DFT results

DFT (PBEsol) predicts that Nb2Mn3Be in R-3m has a total spin moment of 0.00 μB/formula unit.